First-principles data

GGA-PBEsol predicts that monoclinic lithium scandium ruthenium oxide (LiSc2RuO6) (#12) has an average distance from the Sc site to its 5 nearest neighbors of 2.080 angstrom.